First-principles data

At the r²SCAN shifted to the HSE06 gap level, RaPtCm2O5 (#127) shows an optical absorption edge at 1 μm⁻¹ (direct transitions only) of 4.06 eV, a calculated E_onset − E_g of 0.05 eV, an optical absorption edge at 10 μm⁻¹ (direct transitions only) of 4.14 eV, a direct-transition absorption coefficient α(589 nm) of 0.00 per μm and a limiting efficiency of a 0.5-micrometre-thick solar cell based on the direct absorption spectrum of 0.0 %. At the r²SCAN shifted to the HSE06 gap level, Ba2As6O11 (#1) shows an optical absorption edge at 1 μm⁻¹ (direct transitions only) of 4.62 eV, a calculated E_onset − E_g of 0.12 eV, an optical absorption edge at 10 μm⁻¹ (direct transitions only) of 4.87 eV, a direct-transition absorption coefficient α(589 nm) of 0.00 per μm and a limiting efficiency of a 0.5-micrometre-thick solar cell based on the direct absorption spectrum of 0.0 %. According to r²SCAN shifted to the HSE06 gap, CaCu2S2 (I41/amd) has an optical absorption edge at 1 μm⁻¹ (direct transitions only) of 2.77 eV, a calculated E_onset − E_g of 0.02 eV, an optical absorption edge at 10 μm⁻¹ (direct transitions only) of 3.11 eV, a direct-transition absorption coefficient α(589 nm) of 0.00 per μm and a limiting efficiency of a 0.5-micrometre-thick solar cell based on the direct absorption spectrum of 7.4 %. At the r²SCAN shifted to the HSE06 gap level, HgBa2F6 (#71) shows an optical absorption edge at 1 μm⁻¹ (direct transitions only) of 5.72 eV, a calculated E_onset − E_g of 0.64 eV, an optical absorption edge at 10 μm⁻¹ (direct transitions only) of 6.01 eV, a direct-transition absorption coefficient α(589 nm) of 0.00 per μm and a limiting efficiency of a 0.5-micrometre-thick solar cell based on the direct absorption spectrum of 0.0 %. According to r²SCAN+rVV10 shifted to the HSE06 gap, Sb4O5Cl2 (#14) has an optical absorption edge at 1 μm⁻¹ (direct transitions only) of 3.98 eV, a calculated E_onset − E_g of 0.46 eV, an optical absorption edge at 10 μm⁻¹ (direct transitions only) of 4.25 eV, a direct-transition absorption coefficient α(589 nm) of 0.00 per μm and a limiting efficiency of a 0.5-micrometre-thick solar cell based on the direct absorption spectrum of 0.0 %. According to r²SCAN+rVV10 shifted to the HSE06 gap, C12H13F3N2O4 (#4) has an optical absorption edge at 1 μm⁻¹ (direct transitions only) of 5.38 eV, a calculated E_onset − E_g of 0.00 eV, an optical absorption edge at 10 μm⁻¹ (direct transitions only) of 5.53 eV, a direct-transition absorption coefficient α(589 nm) of 0.00 per μm and a limiting efficiency of a 0.5-micrometre-thick solar cell based on the direct absorption spectrum of 0.0 %. At the r²SCAN+rVV10 shifted to the HSE06 gap level, C6H13NO2 (P1) shows an optical absorption edge at 1 μm⁻¹ (direct transitions only) of 6.91 eV, a calculated E_onset − E_g of 0.09 eV, an optical absorption edge at 10 μm⁻¹ (direct transitions only) of 7.80 eV, a direct-transition absorption coefficient α(589 nm) of 0.00 per μm and a limiting efficiency of a 0.5-micrometre-thick solar cell based on the direct absorption spectrum of 0.0 %. At the r²SCAN shifted to the HSE06 gap level, wolframite-type W2ScNaO8 shows an optical absorption edge at 1 μm⁻¹ (direct transitions only) of 4.93 eV, a calculated E_onset − E_g of 0.16 eV, an optical absorption edge at 10 μm⁻¹ (direct transitions only) of 5.07 eV, a direct-transition absorption coefficient α(589 nm) of 0.00 per μm and a limiting efficiency of a 0.5-micrometre-thick solar cell based on the direct absorption spectrum of 0.0 %. At the r²SCAN shifted to the HSE06 gap level, La2SF4 (R-3m) shows an optical absorption edge at 1 μm⁻¹ (direct transitions only) of 4.86 eV, a calculated E_onset − E_g of 0.01 eV, an optical absorption edge at 10 μm⁻¹ (direct transitions only) of 5.10 eV, a direct-transition absorption coefficient α(589 nm) of 0.00 per μm and a limiting efficiency of a 0.5-micrometre-thick solar cell based on the direct absorption spectrum of 0.0 %. According to r²SCAN+rVV10 shifted to the HSE06 gap, potassium hexachlorotantalate(V) (KTaCl6) (#15) has an optical absorption edge at 1 μm⁻¹ (direct transitions only) of 3.98 eV, a calculated E_onset − E_g of 0.12 eV, an optical absorption edge at 10 μm⁻¹ (direct transitions only) of 4.10 eV, a direct-transition absorption coefficient α(589 nm) of 0.00 per μm and a limiting efficiency of a 0.5-micrometre-thick solar cell based on the direct absorption spectrum of 0.0 %. At the r²SCAN+rVV10 shifted to the HSE06 gap level, Nd2LaNa3Se6 (#12) (remark: 4f levels left out) shows an optical absorption edge at 1 μm⁻¹ (direct transitions only) of 3.29 eV, a calculated E_onset − E_g of 0.68 eV, an optical absorption edge at 10 μm⁻¹ (direct transitions only) of 3.36 eV, a direct-transition absorption coefficient α(589 nm) of 0.00 per μm and a limiting efficiency of a 0.5-micrometre-thick solar cell based on the direct absorption spectrum of 1.9 %. At the r²SCAN shifted to the HSE06 gap level, KS2AtO8 (#12) shows an optical absorption edge at 1 μm⁻¹ (direct transitions only) of 4.48 eV, a calculated E_onset − E_g of 0.57 eV, an optical absorption edge at 10 μm⁻¹ (direct transitions only) of 4.61 eV, a direct-transition absorption coefficient α(589 nm) of 0.00 per μm and a limiting efficiency of a 0.5-micrometre-thick solar cell based on the direct absorption spectrum of 0.0 %.